DFT-HSE06 run on ZnZrNi2 [P4/mmm] finished: lowest Γ-point phonon frequency excluding acoustic modes (imaginary reported as negative) = 119.1 cm-1
PET-OMAD-S (machine-learned potential) run on TaNbPt3 [Cmcm] finished: lowest Γ-point phonon frequency excluding acoustic modes (imaginary reported as negative) = 67.20 cm-1
DFT-PBEsol run on CuSn2As3 [Cc] finished: lowest Γ-point phonon frequency excluding acoustic modes (imaginary reported as negative) = 42.82 cm-1
HSE06+D3(BJ) run on Cu2MoBr6 [R-3] finished: lowest Γ-point phonon frequency excluding acoustic modes (imaginary reported as negative) = 43.55 cm-1
SevenNet-0 (machine-learned potential) run on AuInSSe [I2_12_12_1] finished: lowest Γ-point phonon frequency excluding acoustic modes (imaginary reported as negative) = -32.44 cm-1
DFT-HSE06 run on In2PSb [R3m] finished: lowest Γ-point phonon frequency excluding acoustic modes (imaginary reported as negative) = 31.51 cm-1
MACE-MPA-0 (machine-learned potential) run on HfReIr2Co2Al2 [P-4m2] finished: lowest Γ-point phonon frequency excluding acoustic modes (imaginary reported as negative) = 73.61 cm-1
DFT-r2SCAN run on LuCuSi [P6_3mc], +3% equibiaxial strain in (0001) finished: lowest Γ-point phonon frequency excluding acoustic modes (imaginary reported as negative) = 97.73 cm-1
PET-MAD-S 1.6 (machine-learned potential) run on BaRaCaWO6 [F-43m] finished: lowest Γ-point phonon frequency excluding acoustic modes (imaginary reported as negative) = 31.44 cm-1
MACE-MPA-0 (machine-learned potential) run on Ta2HfW3 [Cmmm] finished: lowest Γ-point phonon frequency excluding acoustic modes (imaginary reported as negative) = 50.44 cm-1
DFT-PBEsol run on Cu2Zn3O5 [R3m], same cell size and shape as Cd2Zn3O5 finished: lowest Γ-point phonon frequency excluding acoustic modes (imaginary reported as negative) = 53.78 cm-1
SevenNet-0 (machine-learned potential) run on FePtCoNi5 [P4/mmm] finished: lowest Γ-point phonon frequency excluding acoustic modes (imaginary reported as negative) = 96.27 cm-1
DFT-r2SCAN run on La2Ni8AlSi [Immm] finished: lowest Γ-point phonon frequency excluding acoustic modes (imaginary reported as negative) = 75.05 cm-1
DFT-PBEsol run on Al5As2Sb3 [R-3m], -3% biaxial strain in the (11-20) plane finished: lowest Γ-point phonon frequency excluding acoustic modes (imaginary reported as negative) = 49.18 cm-1
PET-MAD-S 1.6 (machine-learned potential) run on In5N3P2 [R3m] finished: lowest Γ-point phonon frequency excluding acoustic modes (imaginary reported as negative) = 38.32 cm-1
PET-OMAD-S (machine-learned potential) run on YZrSnC [P-6m2] finished: lowest Γ-point phonon frequency excluding acoustic modes (imaginary reported as negative) = 55.91 cm-1